Computed values

CaZrO3 (R3c, No. 161) by DFT (r2SCAN) => phonon contribution to the entropy (T = 50 K) 4.0 J/(mol K), phonon contribution to the entropy (T = 100 K) 20.0 J/(mol K), phonon contribution to the entropy (T = 200 K) 61.5 J/(mol K), phonon contribution to the entropy (T = 298 K) 98.0 J/(mol K), phonon contribution to the entropy (T = 600 K) 174.5 J/(mol K), phonon contribution to the entropy (T = 1000 K) 235.5 J/(mol K); vs observed: CaZrO3 (perovskite, Pnma): standard entropy 100.08 J/(mol K) (298.15 K)
Ag2MnCr2S6 (C2/m, No. 12) by DFT (r2SCAN) => Cv (T = 50 K) 60 J/(mol K), Cv (T = 100 K) 130 J/(mol K), Cv (T = 200 K) 214 J/(mol K), Cv (T = 298 K) 244 J/(mol K), Cv (T = 600 K) 266 J/(mol K), Cv (T = 1000 K) 272 J/(mol K)
NbV2Mo (Pmma, No. 51) by DFT (r2SCAN) => convex hull distance ΔE_hull 70 meV/atom, cohesion energy 5.39 eV atom⁻¹, DOS at the Fermi level 1.02 per eV per atom, band value of the electronic specific heat coefficient 9.64 mJ/(mol K²), ρ 8.03 g/cm3
MgNbGa2 (P4/mmm, No. 123) by DFT (r2SCAN) => convex hull distance ΔE_hull 98 meV/atom, cohesion energy 3.66 eV atom⁻¹, DOS at the Fermi level 0.43 per eV per atom, band value of the electronic specific heat coefficient 4.08 mJ/(mol K²), ρ 6.48 g/cm3